Calculated properties

| Formula | Symmetry | Functional | Remark | Result |
|---|---|---|---|---|
| ordered Cs1.5RbK0.5As | P3m1, #156 | r²SCAN+rVV10 | - | formation energy -0.44 eV/atom |
| Ni2Hf7O12 | I-4m2, #119 | DFT-r2SCAN | - | G-modulus 77 GPa; Young's modulus (Y) 204 GPa |
| Cs3KMn2Br9 | P-3m1, #164 | r²SCAN+U+rVV10 | - | potassium electric field gradient (Vzz) -0.88 ×10²¹ V/m²; EFG asymmetry parameter η at the K site 0.00; K NQCC (absolute value) 1.29 MHz; max. NQR freq. (K) 0.643 MHz; manganese electric field gradient (Vzz) 0.68 ×10²¹ V/m²; EFG asymmetry parameter η at the Mn site 0.00 |
| Ra3CaF8 | I4/mmm, #139 | DFT-r2SCAN | - | F 2p orbital occupancy per atom 5.8; occupied F 2p band center relative to the valence band maximum -0.85 eV |
| YZn3Co2 | Cmmm, #65 | DFT (LDA) | doubtful: it includes the strain energy of another functional's geometry | formation energy -0.21 eV/atom |
| Na2TlInCl4 | P2/m | DFT-PBEsol | doubtful | hole effective mass mh* harmonically averaged over directions 1.078 m_e |
| Ba10Bi3Sb3 | P-62m, #189 | r²SCAN+rVV10 | - | energy separation to the next valence band of the same spin 0.00 eV |
| LiUO3 | R3c, #161 | r²SCAN+U shifted to the HSE06 gap | - | refractive index at 589 nm (E ⊥ c) 2.10; refractive index along the c axis at 589 nm 2.13 |